When Ti₈PdSi₂Bi₄ (I-42m) is calculated with r2SCAN, the minimum Si–Si interatomic distance is 2.51 Å, the minimum Ti–Si interatomic distance is 2.57 Å and the minimum Pd–Bi interatomic distance is 2.69 Å.
When Ca₂Ag₂Ga (Immm) is calculated with r2SCAN, the minimum Ag–Ga interatomic distance is 2.70 Å and the minimum Ca–Ag interatomic distance is 3.13 Å.
We ran r²SCAN+U on ZnCrRhO₄ (Imma) and found that its minimum Zn–O interatomic distance is 1.97 Å, its minimum Cr–O interatomic distance is 1.99 Å and its minimum Rh–O interatomic distance is 2.04 Å.
We ran r²SCAN+U on V₃O₅F (P2/m) and found that its minimum V–O interatomic distance is 1.75 Å and its minimum V–F interatomic distance is 2.07 Å.
We ran r2SCAN on NpOS (P4/nmm) and found that its minimum Np–O interatomic distance is 2.32 Å and its minimum Np–S interatomic distance is 2.93 Å.
When Ag₅Br₇ (P-1) is calculated with r²SCAN+rVV10, the minimum Ag–Br interatomic distance is 2.66 Å.
When K₃La₂USe₆ (C2/m) is calculated with r²SCAN+rVV10, the minimum U–Se interatomic distance is 2.98 Å, the minimum La–Se interatomic distance is 3.02 Å and the minimum K–Se interatomic distance is 3.31 Å.
When EuZn₂Si₂ (I4/mmm) is calculated with r2SCAN, the minimum Si–Si interatomic distance is 2.36 Å, the minimum Zn–Si interatomic distance is 2.51 Å and the minimum Eu–Si interatomic distance is 3.22 Å.
We ran r²SCAN+U on CsCrAs₂O₇ (P2₁/c) and found that its minimum As–O interatomic distance is 1.64 Å, its minimum Cr–O interatomic distance is 1.95 Å and its minimum Cs–O interatomic distance is 2.96 Å.
When Ca₂NiPt₃Ge₄ (P-4m2) is calculated with r2SCAN, the minimum Ni–Ge interatomic distance is 2.46 Å, the minimum Pt–Ge interatomic distance is 2.46 Å and the minimum Ca–Pt interatomic distance is 3.24 Å.
When RbMgVCl₆ (C2) is calculated with r²SCAN+U+rVV10, the minimum V–Cl interatomic distance is 2.38 Å, the minimum Mg–Cl interatomic distance is 2.48 Å and the minimum Rb–Cl interatomic distance is 3.23 Å.
We ran r2SCAN on Li₂HfSe₃ (C2/m) and found that its minimum Hf–Se interatomic distance is 2.67 Å and its minimum Li–Se interatomic distance is 2.69 Å.